DFT (r2SCAN) gives MnCoNiSi (space group F-43m) a first-neighbor distance r(Co–Si) of 2.46 Å, a first-neighbor distance r(Mn–Co) of 2.46 Å and a first-neighbor distance r(Ni–Si) of 2.46 Å.
r2SCAN+U+rVV10 gives TlMgFeCl5 (space group C2/c) a first-neighbor distance r(Fe–Cl) of 2.32 Å, a first-neighbor distance r(Mg–Cl) of 2.41 Å and a first-neighbor distance r(Tl–Cl) of 3.09 Å.